First-principles data

Within GGA-PBEsol, InAl4Sb4As (space group No. 82) is found to have a volume of the unit cell (20 atoms) of 575.8 Å³.
Within vdW-DF3-opt2, TaCl5 (tantalum pentachloride) (space group No. 12) is found to have a unit cell volume of 1853 Å³ and a number of atoms in the cell of 72.